Calculated properties

At the DFT (r2SCAN) level, monoclinic La₂MgNbO₆ (P2₁/c) shows a convex hull distance ΔE_hull of 32 meV atom⁻¹, a cohesive energy of 6.64 eV/atom and a ρ of 6.35 g/cm³.

In the lab, Tm2Ti2O7 (Fd-3m) shows a density of 7010 kg/m³. At the DFT (r2SCAN) level, Tm2Ti2O7 (Fd-3m) (remark: 4f levels left out) shows a convex hull distance ΔE_hull of 16 meV atom⁻¹ and a ρ of 7.26 g/cm³.

According to r2SCAN+U, monoclinic Li₅UO₅ (C2/m) has a convex hull distance ΔE_hull of 12 meV atom⁻¹ and a ρ of 4.76 g/cm³.

According to r2SCAN+rVV10, K8O3Br2 (C2/m) has a convex hull distance ΔE_hull of 53 meV atom⁻¹, a cohesive energy of 2.85 eV/atom and a ρ of 2.14 g/cm³.

According to DFT (r2SCAN), orthorhombic Y₂TiSnO₇ (Imma) has a convex hull distance ΔE_hull of 10 meV atom⁻¹, a cohesive energy of 6.52 eV/atom, a ρ of 5.63 g/cm³ and a DFT+SOC formation energy of -3.240 eV/atom.

According to r2SCAN+rVV10, monoclinic CaGeSe₂ (Pm) has a convex hull distance ΔE_hull of 37 meV atom⁻¹, a cohesive energy of 4.17 eV/atom and a ρ of 4.49 g/cm³.

According to r2SCAN+rVV10, triclinic C₁₂H₁₁ClN₄O₄ (P1̄) has a convex hull distance ΔE_hull of 309 meV atom⁻¹, a cohesive energy of 4.92 eV/atom and a ρ of 1.65 g/cm³.

According to r2SCAN+rVV10, Tl4Sc3NpSe8 (R-3m) has a convex hull distance ΔE_hull of 15 meV atom⁻¹, a cohesive energy of 4.46 eV/atom and a ρ of 7.07 g/cm³.

According to DFT (r2SCAN), trigonal BaMnP₂S₈ (P3̄) has a convex hull distance ΔE_hull of 98 meV atom⁻¹, a cohesive energy of 3.73 eV/atom and a ρ of 3.27 g/cm³.

At the r2SCAN+rVV10 level, monoclinic NaIn₂PaBr₈ (P2/m) shows a convex hull distance ΔE_hull of 83 meV atom⁻¹, a cohesive energy of 3.38 eV/atom, a ρ of 4.31 g/cm³ and a DFT+SOC formation energy of -1.287 eV/atom.

According to DFT (r2SCAN), Sr2PtH6 (Cmce) has a convex hull distance ΔE_hull of 0.0 meV atom⁻¹, a cohesive energy of 3.26 eV/atom, a ρ of 5.75 g/cm³ and a DFT+SOC formation energy of -0.666 eV/atom.

At the r2SCAN+U level, Na2Ce2Cl7 (Imm2) shows a convex hull distance ΔE_hull of 66 meV atom⁻¹ and a ρ of 3.48 g/cm³.